1. In$_4$N$_3$Sb (R3m, rhombohedral): r²SCAN lowest ω$_{opt}$(Γ) (< 0 if imaginary) 25.63 cm^-1
2. PbSe$_2$ (I4/mcm, tetragonal), -1.5% uniaxial strain along [100]: PBEsol lowest ω$_{opt}$(Γ) (< 0 if imaginary) -48.33 cm^-1
3. stannite-type CuMn2InSe4 (I-42m), -2.25% biaxial strain in the (001) plane: r²SCAN lowest ω$_{opt}$(Γ) (< 0 if imaginary) 57.26 cm^-1
4. ordered Sn$_{0.25}$Si$_{0.75}$ (Cm, monoclinic), +1.5% biaxial strain in the (001) plane: r²SCAN lowest ω$_{opt}$(Γ) (< 0 if imaginary) 64.59 cm^-1